Computed values

Formula & Space group & Functional & Result \\
\hline
B2 C1 Ni1 Rh1 Y1 & I-4m2 & r²SCAN & convex hull distance ΔE$_{hull}$ 0.0 meV/atom; cohesive energy 6.37 eV per atom; total DOS at the Fermi energy 0.18 per eV per atom; bare Sommerfeld coefficient 2.58 mJ/(mol K²); mass density 6.86 g/cm3 \\
Ca2YGaO & P4/mmm & r²SCAN & convex hull distance ΔE$_{hull}$ 32 meV/atom; cohesive energy 4.35 eV per atom; total DOS at the Fermi energy 0.08 per eV per atom; bare Sommerfeld coefficient 1.00 mJ/(mol K²); mass density 4.01 g/cm3 \\
F1 Mn3 O5 & C2/m & r2SCAN+U & convex hull distance ΔE$_{hull}$ 43 meV/atom; total DOS at the Fermi energy 0.19 per eV per atom; bare Sommerfeld coefficient 3.96 mJ/(mol K²); mass density 4.95 g/cm3 \\
Au2GaGe & R3m & r²SCAN & convex hull distance ΔE$_{hull}$ 147 meV/atom; cohesive energy 3.36 eV per atom; total DOS at the Fermi energy 0.38 per eV per atom; bare Sommerfeld coefficient 3.60 mJ/(mol K²); mass density 11.55 g/cm3; formation energy per atom including spin-orbit coupling 0.025 eV per atom \\
Sc2CoPd & Fm-3m & r²SCAN & convex hull distance ΔE$_{hull}$ 50 meV/atom; cohesive energy 4.81 eV per atom; total DOS at the Fermi energy 0.46 per eV per atom; bare Sommerfeld coefficient 4.36 mJ/(mol K²); mass density 6.26 g/cm3 \\
Au1 Cu1 Mn1 Zn1 & F-43m & r²SCAN & convex hull distance ΔE$_{hull}$ 59 meV/atom; cohesive energy 3.17 eV per atom; total DOS at the Fermi energy 0.37 per eV per atom; bare Sommerfeld coefficient 3.44 mJ/(mol K²); mass density 10.89 g/cm3; formation energy per atom including spin-orbit coupling -0.183 eV per atom \\
Pd2Au6Sn & P42/mnm & r²SCAN & convex hull distance ΔE$_{hull}$ 32 meV/atom; cohesive energy 3.70 eV per atom; total DOS at the Fermi energy 0.35 per eV per atom; bare Sommerfeld coefficient 7.47 mJ/(mol K²); mass density 16.09 g/cm3; formation energy per atom including spin-orbit coupling -0.144 eV per atom \\
Cu1 Ga2 Se4 & I-42m & r²SCAN & convex hull distance ΔE$_{hull}$ 35 meV/atom; cohesive energy 3.36 eV per atom; total DOS at the Fermi energy 0.57 per eV per atom; bare Sommerfeld coefficient 9.31 mJ/(mol K²); mass density 5.27 g/cm3 \\
Ba3Pd2Sb3 & Cmcm & r2SCAN+rVV10 & convex hull distance ΔE$_{hull}$ 69 meV/atom; cohesive energy 4.01 eV per atom; total DOS at the Fermi energy 0.42 per eV per atom; bare Sommerfeld coefficient 7.92 mJ/(mol K²); mass density 6.75 g/cm3; formation energy per atom including spin-orbit coupling -1.013 eV per atom \\
Ge1 Pt2 Sb1 Sr1 & P2$_1$/m & r²SCAN & convex hull distance ΔE$_{hull}$ 0.0 meV/atom; cohesive energy 4.78 eV per atom; total DOS at the Fermi energy 0.40 per eV per atom; bare Sommerfeld coefficient 4.75 mJ/(mol K²); mass density 10.38 g/cm3; formation energy per atom including spin-orbit coupling -0.838 eV per atom \\
Au3 La3 Pd1 & Imm2 & r²SCAN & convex hull distance ΔE$_{hull}$ 12 meV/atom; cohesive energy 4.63 eV per atom; total DOS at the Fermi energy 0.73 per eV per atom; bare Sommerfeld coefficient 11.97 mJ/(mol K²); mass density 10.08 g/cm3; formation energy per atom including spin-orbit coupling -0.906 eV per atom \\
Hf1 Pd14 V1 & P4/mmm & r²SCAN & convex hull distance ΔE$_{hull}$ 29 meV/atom; cohesive energy 4.59 eV per atom; total DOS at the Fermi energy 0.97 per eV per atom; bare Sommerfeld coefficient 36.5 mJ/(mol K²); mass density 11.84 g/cm3; formation energy per atom including spin-orbit coupling -0.313 eV per atom \\
Ag2 Ge1 Hg1 Se4 & I-42m & r2SCAN+rVV10 & convex hull distance ΔE$_{hull}$ 23 meV/atom; cohesive energy 2.96 eV per atom; total DOS at the Fermi energy 0.003 per eV per atom; bare Sommerfeld coefficient 0.056 mJ/(mol K²); mass density 6.40 g/cm3; formation energy per atom including spin-orbit coupling -0.220 eV per atom \\
Mn3 Se2 Te2 & C2/m & r²SCAN & convex hull distance ΔE$_{hull}$ 68 meV/atom; cohesive energy 3.40 eV per atom; total DOS at the Fermi energy 0.43 per eV per atom; bare Sommerfeld coefficient 7.07 mJ/(mol K²); mass density 5.88 g/cm3; formation energy per atom including spin-orbit coupling -0.642 eV per atom \\
O6 Rh1 Tl3 & R-3 & r²SCAN & convex hull distance ΔE$_{hull}$ 0.0 meV/atom; cohesive energy 3.73 eV per atom; total DOS at the Fermi energy 0.08 per eV per atom; bare Sommerfeld coefficient 1.9 mJ/(mol K²); mass density 9.70 g/cm3; formation energy per atom including spin-orbit coupling -0.829 eV per atom \\
Mo4 P3 & Pnma & r²SCAN & convex hull distance ΔE$_{hull}$ 23 meV/atom; cohesive energy 5.25 eV per atom; total DOS at the Fermi energy 0.51 per eV per atom; bare Sommerfeld coefficient 8.40 mJ/(mol K²); mass density 7.88 g/cm3 \\
Ni3 Y4 Zn1 & Pmm2 & r²SCAN & convex hull distance ΔE$_{hull}$ 16 meV/atom; cohesive energy 4.35 eV per atom; total DOS at the Fermi energy 0.68 per eV per atom; bare Sommerfeld coefficient 12.80 mJ/(mol K²); mass density 5.96 g/cm3 \\
Bi3 Mg1 O8 Zn2 & P-1 & r²SCAN & convex hull distance ΔE$_{hull}$ 78 meV/atom; cohesive energy 3.96 eV per atom; total DOS at the Fermi energy 0.20 per eV per atom; bare Sommerfeld coefficient 6.6 mJ/(mol K²); mass density 7.42 g/cm3; formation energy per atom including spin-orbit coupling -1.419 eV per atom \\
Cr1 Ir9 V2 & P4/mmm & r²SCAN & convex hull distance ΔE$_{hull}$ 19 meV/atom; cohesive energy 6.85 eV per atom; total DOS at the Fermi energy 0.64 per eV per atom; bare Sommerfeld coefficient 18.2 mJ/(mol K²); mass density 18.86 g/cm3; formation energy per atom including spin-orbit coupling -0.434 eV per atom \\
Mg2HfZr & P4mm & r²SCAN & convex hull distance ΔE$_{hull}$ 4 meV/atom; cohesive energy 3.88 eV per atom; total DOS at the Fermi energy 0.51 per eV per atom; bare Sommerfeld coefficient 4.80 mJ/(mol K²); mass density 5.80 g/cm3; formation energy per atom including spin-orbit coupling -0.012 eV per atom \\
Ni2 Si1 Zn1 & P4/mmm & r²SCAN & convex hull distance ΔE$_{hull}$ 34 meV/atom; cohesive energy 4.26 eV per atom; total DOS at the Fermi energy 0.36 per eV per atom; bare Sommerfeld coefficient 3.36 mJ/(mol K²); mass density 7.77 g/cm3 \\
B6 Ni20 Ta3 & Fm-3m & r²SCAN & convex hull distance ΔE$_{hull}$ 0.0 meV/atom; cohesive energy 5.69 eV per atom; total DOS at the Fermi energy 0.63 per eV per atom; bare Sommerfeld coefficient 43.5 mJ/(mol K²); mass density 10.24 g/cm3; formation energy per atom including spin-orbit coupling -0.380 eV per atom \\
Ag2 La1 Si2 & I4/mmm & r²SCAN & convex hull distance ΔE$_{hull}$ 0.0 meV/atom; cohesive energy 4.29 eV per atom; total DOS at the Fermi energy 0.25 per eV per atom; bare Sommerfeld coefficient 2.90 mJ/(mol K²); mass density 6.90 g/cm3 \\
Al17 Pd8 Si4 & I4$_1$/a & r²SCAN & convex hull distance ΔE$_{hull}$ 107 meV/atom; cohesive energy 4.33 eV per atom; total DOS at the Fermi energy 0.27 per eV per atom; bare Sommerfeld coefficient 18.3 mJ/(mol K²); mass density 5.32 g/cm3 \\
Au1 Ba1 Sb1 & I4$_1$md & r2SCAN+rVV10 & convex hull distance ΔE$_{hull}$ 47 meV/atom; cohesive energy 3.96 eV per atom; total DOS at the Fermi energy 0.03 per eV per atom; bare Sommerfeld coefficient 0.24 mJ/(mol K²); mass density 8.22 g/cm3; formation energy per atom including spin-orbit coupling -1.017 eV per atom \\
Au1 Ga4 Pt1 Y2 & Amm2 & r²SCAN & convex hull distance ΔE$_{hull}$ 0.0 meV/atom; cohesive energy 4.47 eV per atom; total DOS at the Fermi energy 0.23 per eV per atom; bare Sommerfeld coefficient 4.40 mJ/(mol K²); mass density 9.48 g/cm3; formation energy per atom including spin-orbit coupling -0.886 eV per atom \\
Ba1 Ir1 Rh1 Sn2 & P4/nmm & r²SCAN & convex hull distance ΔE$_{hull}$ 3 meV/atom; cohesive energy 4.80 eV per atom; total DOS at the Fermi energy 0.70 per eV per atom; bare Sommerfeld coefficient 8.20 mJ/(mol K²); mass density 9.54 g/cm3; formation energy per atom including spin-orbit coupling -0.570 eV per atom \\
Ba2CoRuO6 & I4/mmm & r2SCAN+U & convex hull distance ΔE$_{hull}$ 38 meV/atom; total DOS at the Fermi energy 0.34 per eV per atom; bare Sommerfeld coefficient 8.1 mJ/(mol K²); mass density 6.79 g/cm3 \\
Cu1 Ni1 Rh1 Sn1 & F-43m & r²SCAN & convex hull distance ΔE$_{hull}$ 52 meV/atom; cohesive energy 4.51 eV per atom; total DOS at the Fermi energy 0.60 per eV per atom; bare Sommerfeld coefficient 5.72 mJ/(mol K²); mass density 10.28 g/cm3; formation energy per atom including spin-orbit coupling -0.197 eV per atom \\
C5 Ca2 Ni3 Sr2 & C2/m & r²SCAN & convex hull distance ΔE$_{hull}$ 0.0 meV/atom; cohesive energy 5.22 eV per atom; total DOS at the Fermi energy 0.21 per eV per atom; bare Sommerfeld coefficient 5.9 mJ/(mol K²); mass density 4.08 g/cm3 \\
As1 P3 Sc8 Te4 & R-3m & r²SCAN & convex hull distance ΔE$_{hull}$ 38 meV/atom; cohesive energy 4.96 eV per atom; total DOS at the Fermi energy 0.45 per eV per atom; bare Sommerfeld coefficient 17.1 mJ/(mol K²); mass density 4.86 g/cm3; formation energy per atom including spin-orbit coupling -1.556 eV per atom \\
Fe6 Ge6 Y1 & P6/mmm & r²SCAN & convex hull distance ΔE$_{hull}$ 4 meV/atom; cohesive energy 4.47 eV per atom; total DOS at the Fermi energy 0.41 per eV per atom; bare Sommerfeld coefficient 12.5 mJ/(mol K²); mass density 7.68 g/cm3 \\